Simulation summary

## tetragonal Li2O (P4_2/mnm, #136)
r²SCAN+rVV10 results
volume of the conventional unit cell (Z = 2): 55.62 Å³

## tetragonal Li2Rh2ZnAl2Si (P-4m2, #115)
DFT-r2SCAN results
conventional cell volume (8 atoms): 104.6 Å³

## orthorhombic CrNi2 (Fmmm, #69)
SevenNet-0 (machine-learned potential) results
remark: doubtful: it relaxed to a cell whose proportions differ from the given one's by over 8%
unit cell volume: 130.0 Å³
number of formula units Z: 4

## monoclinic Mo4Se2STe5 (Cm, #8)
rev-vdW-DF2 results
conventional cell volume: 561.1 Å³
number of formula units Z: 2

## orthorhombic ZrCl2 (Pnma, #62)
DFT-PBE results
unit cell volume (12 atoms): 315.2 Å³

## monoclinic CoFeO2(OH)2 (C2/m, #12)
r²SCAN+rVV10 results
conventional cell volume (16 atoms): 132.3 Å³

## orthorhombic TiTaCo2Al4 (Pmm2, #25)
DFT-PBEsol results
cell volume (Z = 1): 111.3 Å³

## tetragonal scheelite BiVO4
r²SCAN+D3 results
unit cell volume (Z = 4): 301.7 Å³

## monoclinic Nb3Ni3SnGeSi2 (Pm, #6)
rev-vdW-DF2 results
unit cell volume: 157.5 Å³
number of atoms in the cell: 10

## Zr2InAl (I-4m2)
DFT-r2SCAN results
unit cell volume (8 atoms): 168.8 Å³

## monoclinic AlIrO3 (Pc, #7)
DFT-r2SCAN results
cell volume (Z = 16): 792.8 Å³

## monoclinic Cd5HgS3TeSe2 (Cm, #8)
Stillinger-Weber (force field) results
unit cell volume (24 atoms): 653.5 Å³